Simulation summary

## KNaTe [Pnma], Ba_{K}, in the growth regime where the defect forms most readily
r²SCAN+rVV10 with HSE06 band edges results
remark: further charges may be stable
E_f(q = +1, EF = E_VBM): -1.92 eV
E_f(q = 0, EF = E_VBM): 0.92 eV